Computed values

compound  space group  case  method  remark  result
tetragonal In2AgIr2La5  #127  -  DFT-r2SCAN  -  electronic density of states at the Fermi level N(EF) 0.57 per eV per atom
monoclinic SeO2 (10-1) surface  #4  -  r2SCAN+rVV10  -  surface energy 0.19 J/m^2
HgZn2SbI3  Pmm2  -  r2SCAN+rVV10  -  volume 35.4 A^3/atom
Y2AuAl3  Cm  -  DFT-r2SCAN  -  average Bader charge of Y 1.58 e; average Bader charge of Au -2.74 e; average Bader charge of Al -0.14 e
tetragonal AuPdNiTi  #119  -  DFT-r2SCAN  -  formation energy per atom -0.46 eV atom⁻¹
rhombohedral CrScN2  #166  temp. 300 K  DFT-r2SCAN  -  κL,a 46 W/mK; lattice thermal conductivity along the b axis 46 W/mK; c-axis lattice thermal conductivity 39 W/mK
triclinic C12H10Br2O3  #2  -  r2SCAN+rVV10 shifted to the HSE06 gap  -  absorption threshold for vertical transitions at α = 1 μm⁻¹ 4.26 eV; theoretical onset energy in excess of the band gap Eg 0.07 eV; absorption threshold for vertical transitions at α = 10 μm⁻¹ 4.38 eV; absorption coefficient at 589 nm from direct transitions 0.00 per μm; theoretical maximum power conversion efficiency of a 0.5 μm thick solar cell from direct absorption 0.0 %
orthorhombic In2Sr3P4  #58  -  r2SCAN and r2SCAN+rVV10  -  max. polar LO freq. 332 cm^-1
monoclinic MnTlNaCl4  #11  -  r2SCAN+U+rVV10  -  maximum spin moment within an atomic sphere 4.29 μ_B
tetragonal Ga3RhRu2  #123  -  DFT-r2SCAN  -  interband imaginary permittivity ε″ at 0.5 eV 44; interband imaginary permittivity ε″ at 0.75 eV 22; interband imaginary permittivity ε″ at 1 eV 13; interband imaginary permittivity ε″ at 1.25 eV 10; interband imaginary permittivity ε″ at 1.5 eV 9.0; interband imaginary permittivity ε″ at 2 eV 9.4
orthorhombic YCaSi3  #63  -  DFT-r2SCAN  -  plasma energy ħω_p 3.67 eV; Fermi velocity vF (rms) 4.54 ×10⁵ m/s; ρ0 × λ 17.8 ×10⁻¹⁶ Ω m²; lowest plasma frequency ωp 3.11 eV; largest principal plasma frequency 4.56 eV; product of bulk resistivity and mean free path (ρ0λ) along the optimal axis 12.2 ×10⁻¹⁶ Ω m²
rhombohedral Sc2AsTe  #166  -  AM05  -  theoretical E_gap 0.00 eV
cubic Ga6Sr4O12S  #217  (001) plane strained biaxially by +2.25%  MVS  -  theoretical E_gap 3.33 eV
rhombohedral Ba2NF  #166  -  r2SCAN with spin–orbit coupling  The undoped crystal's own electrons and holes change the coefficient by 10 μV/K or more up to 10¹⁹ per cm³ at 900 K, and the second set's often at heavier doping and lower temperature too. Those values, of which some even have their sign reversed, hang on the gap, and on giving electrons and holes the same relaxation time. r2SCAN usually makes a gap too narrow. HSE06 gives these bands a gap of 1.89 eV  σaa/τ at zero doping and T = 900 K 0.025 ×10¹⁸ per Ω m s; intrinsic c-axis conductivity per unit relaxation time (σc/τ) at T = 900 K 0.023 ×10¹⁸ per Ω m s
monoclinic TiBeRbTe3  #11  -  r2SCAN+rVV10  -  abs(CQ) for Be 0.157 MHz; max. NQR freq. (Be) 0.079 MHz; zz component of the Ti electric-field-gradient tensor in its principal axis system -2.94 ×10²¹ V/m²; ηQ(Ti) 0.61; abs(CQ) for Ti 17.6 MHz; max. NQR freq. (Ti) 3.62 MHz
monoclinic ThPr2Cs2Te6  #12  -  r2SCAN+rVV10  4f levels left out  energy above the hull (EAH) 10 meV atom⁻¹; crystal density 5.22 g/cc; formation energy with SOC -1.586 eV atom⁻¹